Calculated properties

Compound, Space group, System, Theory, Result
orthorhombic Sc3Mg4Al, Immm, -, r²SCAN, hyperbolic bandwidth 0.00 eV; mean imaginary dielectric constant ε₂ due to interband transitions at wavelengths of 800 to 2500 nm 40
ScPd4Pt, Cmmm, -, r²SCAN, main component V_zz of the EFG tensor at Sc -0.58 ×10²¹ V/m²; η of the EFG at Sc 0.14; modulus of the scandium nuclear quadrupole coupling e²Qq/h 3.06 MHz; highest-frequency Sc NQR line 0.655 MHz
tetragonal ZnBeSe2, P-4m2, positive charge carriers (holes), r2SCAN with spin–orbit coupling, "(PF/τ)_max (300 K, abs(S) ≥ 100 μV/K) 6.5 ×10¹⁰ W/(m K² s); (PF/τ)_max (600 K, abs(S) ≥ 100 μV/K) 25 ×10¹⁰ W/(m K² s)"
YGaF6, Fm-3m, +1% biaxial strain in the (001) plane, r²SCAN, lowest q = 0 optical phonon frequency ν_opt (minus sign if imaginary) 27.40 1/cm; mean electronic dielectric constant ε_∞ 1.961; static refractive index n(0) averaged over directions 1.401; optical birefringence (extraordinary minus ordinary) -0.001